Computed values

With PBEsol, we obtain for a Nb dopant on a Mo site (Nb_Mo) in HfMoSi (hafnium molybdenum silicide) (P31m, No. 157) (1 in 9) a substitution energy of 0.12 eV.